Simulation summary

| Crystal | Space group | System | Functional | Cell volume per atom [A^3/atom] |
|---|---|---|---|---|
| monoclinic F5 Pd2 | C2/c, #15 | - | DFT (r2SCAN) | 13 |
| Ho2O2(SO4) | C2/c | - | r2SCAN+rVV10 | 11 |
| tetragonal Bi1 Nd2 O2 | I4/mmm, #139 | - | DFT-PBEsol | 22 |
| hexagonal C4 Ti3 W1 | P63/mmc, #194 | - | DFT (r2SCAN) | 10 |
| monoclinic Ba1 O11 P4 | P21/c, #14 | - | DFT (r2SCAN) | 18 |
| trigonal V1 W1 Zn1 | P3m1, #156 | -1% equibiaxial strain in (11-20) | BEEF-vdW | 15 |
| tetragonal C4 Ca1 S4 | I41/amd, #141 | - | DFT (r2SCAN) | 24 |
| rhombohedral Al3 In1 N4 | R3m, #160 | - | DFT-PBEsol | 12 |
| monoclinic Al2 O6 Sr3 | P21/c, #14 | - | DFT (r2SCAN) | 14 |
| orthorhombic Mo2 S1 Se3 | Pmm2, #25 | - | r2SCAN+D3(BJ) | 20 |
| tetragonal Ag1 Ba2 Cu1 F2 Te2 | P-4m2, #115 | - | r2SCAN+D3(BJ)-ATM | 24 |
| rhombohedral As1 I1 Ni2 | R3m, #160 | at 0.5 gigapascals | r2SCAN+rVV10 | 20 |
| cubic Ga1 Mg1 Rh1 Ti1 | F-43m, #216 | - | hybrid DFT (HSE06) | 15 |
| Rh3AgCu4 | P2/m | - | PET-OMat-S (machine-learned potential) | 14 |
| tetragonal Cu2 Ti1 | I4/mmm, #139 | - | DFT (r2SCAN) | 13 |
| rhombohedral Cu3 Ga1 O6 | R3, #146 | - | r2SCAN+rVV10 | 9 |
| orthorhombic Ge1 Mg2 Rh5 | Pbam, #55 | - | DFT (r2SCAN) | 14 |
| orthorhombic Co1 Cu1 In1 Ni1 | Pmmm, #47 | - | r2SCAN+rVV10 | 13 |
| orthorhombic Ca2 Ga3 La1 Pd1 Pt2 | Amm2, #38 | at 3 gigapascals | hybrid DFT (HSE06) | 20 |
| rhombohedral Bi1 Ga1 O3 | R3c, #161 | - | optB86b-vdW | 12 |
| cubic Al1 Pt2 V1 | Fm-3m, #225 | - | OFR2 | 15 |
| MgIn2SnAs4 | I-42m | at 1 GPa | hybrid DFT (HSE06) | 28 |
| KGd2CuSe4 | Cmcm | - | r2SCAN+rVV10 | 26 |
| orthorhombic Mg5 S1 Se4 | Immm, #71 | uniaxial strain ∥ [010]: +2.4% | DFT (r2SCAN) | 20 |